TiSiO4 (Cmmm)
functional: PBEsol
highest Gamma-point phonon wavenumber of the calculated cell: 848.9 cm^-1

monoclinic Fe5Ge (#12)
functional: SevenNet-l3i5 (machine-learned potential)
highest Gamma-point phonon wavenumber of the calculated cell: 258.3 cm^-1